r²SCAN gives AcScWO6 (P-31c) a unit cell volume (18 atoms) of 261.4 Å³. r²SCAN predicts that Cu4FeSe4 (I-42m) has a unit cell volume (Z = 2) of 345.1 Å³ and a volume per atom of 19.17 Å³.